{"compound": "zinc-blende indium monophosphide", "space_group": "F-43m, cubic", "system": "arsenic in an interstitial position, under the most favorable growth conditions for the defect", "method": "r2SCAN+rVV10 with HSE06 band edges", "remark": "further charges may be stable", "formation energy with Fermi level at valence band top (charge +3) [eV]": 1.90, "formation energy with Fermi level at valence band top (charge +2) [eV]": 2.15, "formation energy with Fermi level at valence band top (charge +1) [eV]": 2.32, "formation energy with Fermi level at valence band top (charge 0) [eV]": 3.20, "formation energy with Fermi level at valence band top (charge -1) [eV]": 4.50, "formation energy with Fermi level at valence band top (charge -2) [eV]": 6.75}
{"compound": "Sc4NbRu5", "space_group": "P4/mmm, tetragonal", "method": "r2SCAN", "permittivity at 633 nm (ε1)": 2.1, "permittivity at 633 nm (ε2)": 18}
{"compound": "CsSr2Cr2F11", "space_group": "I4/mmm", "method": "r2SCAN+U", "net magnetic moment [μB per atom]": 0.00}
{"compound": "RbDyO2(0001) grown on Ca3AsN(110)", "method": "r2SCAN+rVV10", "work of separation [J/m²]": 0.14, "shortest distance across [Å]": 4.00, "interface dipole [eV]": -0.52}
{"compound": "Sc2Sn2O7", "space_group": "P2_1/c, monoclinic", "method": "r2SCAN", "formation energy [eV per atom]": -2.60}
{"compound": "aluminum lanthanum silicon hafnium oxide glass (La/(Al+La+Si+Hf) = 0.24, Si/(Al+La+Si+Hf) = 0.23, Hf/(Al+La+Si+Hf) = 0.17)", "method": "r2SCAN", "remark": "a learned potential made the glass", "static dielectric constant": 12.900}
{"compound": "half-Heusler MnCoSb", "space_group": "F-43m", "system": "(100) surface", "method": "r2SCAN", "surface energy [J/m²]": 1.60}
{"compound": "Ag2CdSnSTe3", "space_group": "Cm, monoclinic", "system": "uniaxial strain ε = -2% along [010]", "method": "PET-OMat-S (machine-learned potential)", "volume [Å³ per atom]": 32.0}
{"compound": "Cs4NaNp3O12", "space_group": "I4/mmm, tetragonal", "method": "r2SCAN+U", "net magnetic moment [μB per atom]": 0.00}
{"compound": "Hf3GeO8", "space_group": "I-42m, tetragonal", "method": "the study of doping limits (r2SCAN, against HSE06's band edges)", "p-type doping limit above the valence-band top [eV]": 1.51}
{"compound": "Fr2NaCoH6", "space_group": "P-3m1, trigonal", "method": "r2SCAN", "hole mass (in the ab plane) [m_e]": 27}
{"compound": "KTiSnCl6", "space_group": "C2/c", "method": "r2SCAN+U+rVV10 shifted to the HSE06 gap", "calculated onset above band gap [eV]": 0.07, "onset of direct absorption at 10 per μm [eV]": 3.42, "direct absorption at 589 nm [per μm]": 0.00, "efficiency of an ideal solar cell 0.5 μm thick by direct absorption [%]": 7.1}
{"compound": "Hf3FeIr2", "space_group": "Cmmm", "system": "193Ir Mössbauer spectrum", "method": "r2SCAN", "mean isomer shift against Ir metal [mm/s]": 1.51}
{"compound": "La2ZnO4", "space_group": "C2/m", "method": "r2SCAN", "electron mass (along b) [m_e]": 0.54, "electron mass (at 2° from c) [m_e]": 0.58, "electron mass (at 2° from the normal to the bc plane) [m_e]": 0.66}
{"compound": "Mg2HfO4", "space_group": "C2/m, monoclinic", "system": "oxygen-site chlorine, 4i position, fractional coordinates 0.45, 0, 0.21", "method": "r2SCAN with HSE06 band edges", "remark": "further charges may be stable", "zero phonon line (hole capture at charge 0) [eV]": 4.69, "relaxation energy (hole capture at charge 0) [eV]": 1.41, "mean phonon energy (hole capture at charge 0) [meV]": 60, "lower bound on the Huang Rhys factor (hole capture at charge 0)": 23.4, "classical barrier to nonradiative capture (hole capture at charge 0) [eV]": 1.91, "emission peak if radiative (hole capture at charge 0) [eV]": 3.28}
{"compound": "DyPo", "space_group": "Fm-3m, cubic", "method": "r2SCAN+rVV10", "absorption of a small sphere in water (400 to 700 nm) [μm²/μm³]": 23, "absorption of a small sphere in water (700 to 1350 nm) [μm²/μm³]": 16}